Simulation summary

S on O's site in BiO(IO3) [Pca21] (site 4a at 0.15 0.7 0.23, in equilibrium with the phases into which the crystal would decompose) was studied in r2SCAN+rVV10 with HSE06 band edges (remark: further charges may be stable), where its formation energy with Fermi level in mid gap equals 8.34 eV.
MgYCu4 [F-43m] was studied in MS-PBEl, where its theoretical band gap equals 0.00 eV.
BiHgSbS$_{4}$ [C2/m, monoclinic] was studied in r2SCAN+rVV10, where its energy above hull equals 5 meV/atom, its cohesive energy equals 2.97 eV/atom, its density equals 6.21 g/cm³ and its formation energy with spin-orbit coupling equals -0.300 eV/atom.
nickel phosphorus triselenide [C2/m, monoclinic] was studied in r2SCAN+rVV10, where its field gradient Vzz (Ni) equals -0.36 ×10²¹ V/m², its field gradient's asymmetry (Ni) equals 0.94, its quadrupole coupling size (Ni) equals 1.42 MHz, its highest NQR line (Ni) equals 0.806 MHz, its field gradient Vzz (P) equals -0.79 ×10²¹ V/m² and its field gradient's asymmetry (P) equals 0.09.
Within r2SCAN+rVV10, P-4m2 AlInAs2(001) [zincblende (100)] on I4/mmm PbF4(001) is found to have a work of separation of 2.36 J/m², a shortest distance across of 2.10 Å and an interface dipole of -3.49 eV.
Within r2SCAN+U+rVV10, TlMnSnCl$_{5}$ [C2/c, monoclinic] is found to have a sizes of spin moments (with spin-orbit coupling, Mn) of 4.33 μB.
Within r2SCAN+rVV10, ULMOF-2 (dilithium biphenyldicarboxylate) is found to have a mean phonon frequency (Li) of 401 cm-1, a mean phonon frequency (H) of 1667 cm-1, a mean phonon frequency (C) of 881 cm-1 and a mean phonon frequency (O) of 499 cm-1.
BaAu$_{3}$As$_{3}$ [Pm$\bar{3}$n, cubic] was studied in r2SCAN+rVV10, where its volume equals 25.4 Å³/atom.
Within r²SCAN, Sc$_{2}$GeTe$_{3}$Se [R3m, rhombohedral] is found to have a volume of 28.7 Å³/atom.
Sr3SmRhO6 [R-3c] was studied in r²SCAN (remark: without LO-TO splitting), where its highest zone-center phonon frequency equals 567 cm-1.
Within r²SCAN, YZn$_{3}$Si [I4mm, tetragonal] is found to have a bulk modulus of 94 GPa.
C$_{15}$H$_{15}$N$_{3}$S [P$\bar{1}$, triclinic] was studied in r2SCAN+rVV10, where its hole mass (at 32° from [11−1]) equals 6.8 m_e, its hole mass (at 11° from [101]) equals 7.4 m_e and its hole mass (at 18° from the normal to the ac plane) equals 40 m_e.
cubic perovskite CaFeO3 [Pm-3m] was studied in r²SCAN (remark: without LO-TO splitting), where its highest zone-center phonon frequency equals 626 cm-1.
Within r²SCAN, Sr$_{3}$Ag$_{2}$Au$_{9}$ [Immm, orthorhombic] is found to have an elastic constant (C44) of 23.6 GPa, an elastic constant (C55) of 22.9 GPa and an elastic constant (C66) of 24.5 GPa.
C6H12N5NaO5 [P-1] was studied in r2SCAN+rVV10 shifted to the HSE06 gap, where its refractive index at 589 nm (at 24° from b) equals 1.48, its refractive index at 589 nm (at 37° from a) equals 1.75 and its refractive index at 589 nm (at 46° from c) equals 2.10.
Within r2SCAN with hybrid band edges, amorphous Sc0.7Al0.3O1.5 on InSb (remark: a learned potential made the glass; this method failed its lab check) is found to have an electron barrier of 3.36 eV and a hole barrier of 2.921 eV.